Simulation summary

BaCa(CO3)2 in R3m was studied in r2SCAN, where its calculated density equals 3.71 g cm⁻³, its ΔE vs. competing phases equals 60 meV per atom and its energy of cohesion equals 6.02 eV/atom. In the lab, BaCa(CO3)2 (barytocalcite, P21/m) shows a density of 3.66 g/cm³ (measured specific gravity, natural mineral).
YbCs₂Cl₄ in I4/mmm was studied in HSE06, where its calculated smallest direct band-gap energy E_g,dir equals 2.77 eV.
Within r2SCAN, iron(II) aluminate in I4₁/amd is found to have a calculated density of 4.29 g cm⁻³ and an energy of cohesion of 6.04 eV/atom. In the lab, FeAl2O4 (hercynite, Fd-3m) shows a density of 4.258 g/cm³ (298 K, X-ray cell volume).
Within PBEsol, NaCl-type strontium selenide is found to have a compression modulus of 47 GPa. As measured, it has a bulk modulus of 46.7 GPa (298 K, isothermal).
Within r2SCAN, Ga₃AsS₃ in Pc is found to have a conduction-band effective mass of 0.18 mₑ.
Within r2SCAN, ZnCdSb₄ in F222 is found to have an optical dielectric constant of 22.65.
W₂Mo in P3̄m1 (same cell size and shape as TiW₂) was studied in PBEsol, where its intrinsic resistivity at 300 K equals 5.3 μΩ cm.
Pb₂CaF₆ in Immm was studied in PBEsol, of the electrons alone, at long wavelengths, where its optical index n equals 1.754 and its birefringence δ equals 0.013.
Ti₅ON₄ in R3̄m was studied in isotropic Eliashberg theory in PBEsol, where its isotropic Migdal–Eliashberg critical temperature equals 20.5 K.
Within HSE06, BeSrRb₂I₆ in Pnma is found to have a calculated band gap E_g of 4.77 eV.
Hg₂I₃Br in Cm was studied in r2SCAN+rVV10, where its heat of formation equals -0.38 eV/atom.
tetragonal diplatinum silicide was studied in PBEsol, where its θ_D^el equals 287.9 K.
CuAu-type InMg(110) surface (d_slab = 9.3 Å) was studied in PW91, where its DOS near E_F (about ±0.2 eV) equals 0.457 states/eV per atom.
Zn₄Pd₂Ni₂La₃ in Immm (NM calculation) was studied in r2SCAN, where its heat of formation equals -0.51 eV/atom.
Within PBEsol, GaCaSiH in P3m1 is found to have a Hill shear modulus of 45.00 GPa, an aggregate Young's modulus Y (VRH) of 107.7 GPa, a C11 of 163.3 GPa, a C12 of 46.42 GPa, a C13 of 24.44 GPa and a C33 of 69.27 GPa.
SnNiCu₂ in Amm2 (under biaxial strain of +2% in the (001) plane) was studied in WC, where its calculated band gap E_g equals 0.00 eV.